{"compound": "Ag3MnCr2Se6", "space_group": "C2/m", "method": "r2SCAN", "Cr–Se nearest-neighbor distance [Å]": 2.57, "Mn–Se nearest-neighbor distance [Å]": 2.61, "Ag–Se nearest-neighbor distance [Å]": 2.81}
{"compound": "Ni-Si-Ta metallic glass (27 at.% Si and 5 at.% Ta, balance Ni)", "method": "r2SCAN", "remark": "a learned potential made the glass; this method failed its lab check", "thermal conductivity (electronic + lattice) at 300 K [W/mK]": 5.80, "κ_el(300 K) [W/mK]": 5.03, "phonon contribution to the thermal conductivity at 300 K [W/mK]": 0.77}
{"compound": "MgHfNi4", "space_group": "F-43m", "method": "r2SCAN", "formation energy from the elements [eV per atom]": -0.38}
{"compound": "KCuPdSe5", "space_group": "P21/m", "method": "r2SCAN", "bulk modulus K [GPa]": 27}
{"compound": "La2ZnAl3", "space_group": "P63/mmc", "method": "r2SCAN", "Zn quadrupolar coupling constant C_Q (absolute value) [MHz]": 3.87, "highest-frequency Zn NQR line [MHz]": 1.16, "main component V_zz of the EFG tensor at Al [×10²¹ V/m²]": 1.63, "aluminum electric field gradient (EFG) asymmetry parameter": 0.37, "Al quadrupolar coupling constant C_Q (absolute value) [MHz]": 5.79, "highest-frequency Al NQR line [MHz]": 1.69}
{"compound": "TiGa3", "space_group": "I4/mmm", "system": "start: r²SCAN", "method": "G0W0@r²SCAN", "hot-electron lifetime at 2 eV (G0W0) [fs]": 5.2, "electron IMFP at 2 eV (G0W0) [nm]": 1.6, "τ_h at 2 eV (G₀W₀) [fs]": 9.9, "G0W0 hole inelastic mean free path at 2 eV [nm]": 5.6, "electron IMFP at 5 eV (G0W0) [nm]": 1.0}
{"compound": "SrAuIn2Ge", "space_group": "I4mm", "system": "-0.5% strain applied along the [110] axis", "method": "HSE06", "mean atomic volume [Å³/atom]": 24.7}
{"compound": "Mg3BiSb", "space_group": "P3m1", "method": "r2SCAN", "formation energy from the elements [eV per atom]": -0.40}
{"compound": "La3AgSiSe7", "space_group": "P63", "system": "for T = 300 K", "method": "r2SCAN", "wavenumber below which vibrational modes carry 50% of the heat current [cm^-1]": 34, "wavenumber below which vibrational modes carry 90% of the heat current [cm^-1]": 77}
{"compound": "Ta4GeC2P", "space_group": "P-6m2", "method": "r2SCAN", "single-crystal elastic constant C11 [GPa]": 373, "single-crystal elastic constant C12 [GPa]": 148, "single-crystal elastic constant C13 [GPa]": 180, "single-crystal elastic constant C33 [GPa]": 395, "single-crystal elastic constant C44 [GPa]": 208}
{"compound": "RbBa3BiO6", "space_group": "R-3c", "method": "r2SCAN", "mean atomic volume [Å³/atom]": 18.6}
{"compound": "Sr2SiB2O7", "space_group": "P-421m", "method": "r2SCAN", "net magnetization [μ_B/atom]": 0.00}
{"compound": "AgZn2GaTe4", "space_group": "Cm", "method": "r²SCAN+rVV10", "net magnetization [μ_B/atom]": 0.00}
{"compound": "Mg2BN2Cl", "space_group": "C2/c", "system": "on the lattice of Mg2BN2Br", "method": "PBEsol", "wavenumber of the lowest-lying optical phonon at the Brillouin zone centre (negative if imaginary) [cm^-1]": 59.19}
{"compound": "KBe2AsH2", "space_group": "Cmcm", "method": "r2SCAN", "main component V_zz of the EFG tensor at H [×10²¹ V/m²]": -0.69, "hydrogen electric field gradient (EFG) asymmetry parameter": 0.51, "H quadrupolar coupling constant C_Q (absolute value) [MHz]": 0.048, "highest-frequency H NQR line [MHz]": 0.042}
{"compound": "CuC2O4·3H2O", "space_group": "Pcca", "method": "r²SCAN+U+rVV10", "Curie temperature [K]": 0.52, "mean-field estimate of the ordering temperature [K]": 3.9, "Curie–Weiss temperature [K]": 3.9, "spin-wave bandwidth [meV]": 4.0}
{"compound": "ZrRh", "space_group": "Pnma", "system": "dilute Fe solute", "method": "r2SCAN", "remark": "it replaces Rh; with a chemical potential of -1.72 eV for the replaced atom", "heat of solution with respect to the pure elemental solute [eV]": 0.42}
{"compound": "Fm-3m CoSi2(110)/Pm-3m LaAlO3(110)", "method": "r²SCAN+rVV10", "remark": "this method failed a lab check: work of separation", "ideal work of separation (W_sep) [J m-2]": 1.85}
{"compound": "CoNi", "space_group": "Pmma", "method": "r2SCAN", "modulus of rigidity [GPa]": 95, "lab value": "CoNi (fcc, Fm-3m): shear modulus 69.6 GPa"}
{"compound": "Rb3Mn2Cl4F3", "space_group": "Imm2", "method": "r²SCAN+U", "net magnetization [μ_B/atom]": 0.00}
{"compound": "Ir6ZnAl5", "space_group": "Cmmm", "method": "r2SCAN", "bulk modulus K [GPa]": 250}
{"compound": "LiAg5Cl6", "space_group": "C2/m", "method": "r²SCAN with spin–orbit coupling", "magnitude of the valence-band spin splitting [meV]": 0.00, "valence-band spin-splitting coefficient α [eV Å]": 0.00, "SOC-induced conduction-band spin splitting [meV]": 0.00, "spin-splitting coefficient α for conduction electrons [eV Å]": 0.00}
{"compound": "Pm-3m TiTc(100)/Pm-3m Mg3NF3(100)", "method": "r²SCAN+rVV10", "remark": "this method failed a lab check: work of separation", "ideal work of separation (W_sep) [J m-2]": 2.15}
{"compound": "Ba2HfSe4", "space_group": "I4/mmm", "method": "r²SCAN+rVV10 shifted to the HSE06 gap", "long-wavelength refractive index": 2.67, "optical dielectric constant": 7.10, "refractive index n (λ = 589 nm)": 3.06, "static electronic birefringence": 0.072, "double refraction for 589 nm light": 0.090, "absorption threshold for vertical transitions at α = 1 μm⁻¹ [eV]": 1.47}
{"compound": "CsGdFeO3", "space_group": "P21/m", "method": "HSE06", "maximum absolute local magnetic moment on Gd (atomic-sphere integration) [μ_B]": 6.87, "maximum absolute local magnetic moment on Fe (atomic-sphere integration) [μ_B]": 3.23}
{"compound": "Ta3NbO6", "space_group": "P-1", "method": "r²SCANh", "theoretical minimum direct band gap [eV]": 1.075}
{"compound": "Li3LaAs2", "space_group": "P-3m1", "method": "PET-OMat-S (machine-learned potential)", "mean atomic volume [Å³/atom]": 19.3}
{"compound": "barbosalite (Fe3(PO4)2(OH)2)", "method": "r²SCAN+U", "logarithmic volume derivative of the magnetic moment": 0.03, "bulk modulus under hydrostatic loading [GPa]": 102}
{"compound": "Rb3Y3HfS8", "space_group": "R-3m", "method": "r²SCAN+rVV10", "energy separation ΔE to the next valence band [eV]": 0.00}
{"compound": "TiV3Mo4", "space_group": "P4/mmm", "method": "r2SCAN", "titanium 3d density of states at the Fermi energy per eV per titanium atom": 1.11, "vanadium 3d density of states at the Fermi energy per eV per vanadium atom": 0.89, "molybdenum 4d density of states at the Fermi energy per eV per molybdenum atom": 0.82}
{"compound": "ordered In4.5Ga0.5Sn", "space_group": "Pmmm", "method": "r2SCAN", "single-crystal elastic constant C44 [GPa]": 1.9, "single-crystal elastic constant C55 [GPa]": 20.4, "single-crystal elastic constant C66 [GPa]": 1.5}
{"compound": "film of Fm-3m Ag(111) on I4/mmm Bi2O2Se(103)", "method": "r²SCAN+rVV10 with HSE06 band edges", "remark": "this method failed a lab check: a barrier's change between two metals on one substrate", "Φ_Bn [eV]": -0.456, "Φ_Bp [eV]": 1.40}